DFT results

* MgLaNi2P2 in P-3m1: GGA-PBEsol elastic stiffness c33 138.5 GPa, elastic stiffness c44 70.25 GPa, free-carrier plasma energy averaged over all directions 3.955 eV, basal-plane Drude plasma energy ħω_p 3.850 eV, Drude plasma energy ħω_p along the c axis 4.157 eV, direction-averaged ρλ 14.84 10⁻¹⁶ Ω m²
* Co2Al2Ge in P-3m1: HSE elastic stiffness c33 314.6 GPa, elastic stiffness c44 106.2 GPa, Poisson's ratio νH in the Hill approximation 0.254, isotropic aggregate VP 6.992 km s⁻¹, vt (polycrystal) 4.017 km s⁻¹, elastic Debye temperature θD 564.3 K
* RbCsPb2As2 in C2/m: DFT-LDA elastic stiffness c33 41.35 GPa, elastic stiffness c44 20.21 GPa, Poisson's ratio νH in the Hill approximation 0.275, isotropic aggregate VP 2.808 km s⁻¹, vt (polycrystal) 1.565 km s⁻¹, elastic Debye temperature θD 161.0 K
* CaFe2SiP in I4mm: GGA-PBEsol elastic stiffness c33 162.1 GPa, elastic stiffness c44 93.43 GPa, Poisson's ratio νH in the Hill approximation 0.205, isotropic aggregate VP 6.977 km s⁻¹, vt (polycrystal) 4.249 km s⁻¹, elastic Debye temperature θD 576.8 K
* Ti2PS2 in R-3m: rVV10 elastic stiffness c33 66.99 GPa, elastic stiffness c44 16.48 GPa, Poisson's ratio νH in the Hill approximation 0.259
* Cu4Si in I4/m: HSE elastic stiffness c33 167.2 GPa, elastic stiffness c44 72.02 GPa, Poisson's ratio νH in the Hill approximation 0.350, isotropic aggregate VP 5.045 km s⁻¹, vt (polycrystal) 2.424 km s⁻¹, elastic Debye temperature θD 354.6 K
* Mo5Nb3 in P4/mmm: GGA-PBEsol elastic stiffness c33 424.8 GPa, elastic stiffness c44 83.61 GPa, Poisson's ratio νH in the Hill approximation 0.316, isotropic aggregate VP 6.241 km s⁻¹, vt (polycrystal) 3.239 km s⁻¹, elastic Debye temperature θD 427.7 K
* dimorphite (As4S3): GGA-PBEsol elastic stiffness c33 10.9 GPa, elastic stiffness c44 5.9 GPa, elastic stiffness c66 5.1 GPa
* KTP-type RbTiO(PO4): r2SCAN+D3 elastic stiffness c33 177 GPa, elastic stiffness c44 58.6 GPa, elastic stiffness c66 48.6 GPa
* antifluorite Na2S: GGA-PBEsol elastic stiffness c33 55.4 GPa, elastic stiffness c44 17.7 GPa, elastic stiffness c66 17.7 GPa; vs experiment: C44 21.3 GPa (antifluorite)
* half-Heusler HfNiSn in F-43m: vdW-DF3-opt2 elastic stiffness c33 252 GPa, elastic stiffness c44 75.3 GPa, elastic stiffness c66 75.3 GPa
* Pb2MgSe3 in P-3m1: GGA-PBEsol elastic stiffness c33 88.34 GPa, elastic stiffness c44 40.69 GPa, Poisson's ratio νH in the Hill approximation 0.285, isotropic aggregate VP 3.626 km s⁻¹, vt (polycrystal) 1.989 km s⁻¹, elastic Debye temperature θD 223.6 K
* galena (PbS) in Fm-3m: HSE elastic stiffness c33 138 GPa, elastic stiffness c44 21.8 GPa, elastic stiffness c66 21.8 GPa; vs experiment: C44 25 GPa (single crystal)
* Ta2Nb3CN4 in P3m1: GGA-PBEsol elastic stiffness c33 824.0 GPa, elastic stiffness c44 202.5 GPa, Poisson's ratio νH in the Hill approximation 0.235, isotropic aggregate VP 7.546 km s⁻¹, vt (polycrystal) 4.442 km s⁻¹, elastic Debye temperature θD 664.0 K
* Na2ZnO2 in I4/mmm: DFT-LDA elastic stiffness c33 211.6 GPa, elastic stiffness c44 9.19 GPa, Poisson's ratio νH in the Hill approximation 0.327, isotropic aggregate VP 5.179 km s⁻¹, vt (polycrystal) 2.626 km s⁻¹, elastic Debye temperature θD 370.1 K
* γ-Sn3N4: HSE elastic stiffness c33 297 GPa, elastic stiffness c44 146 GPa, elastic stiffness c66 146 GPa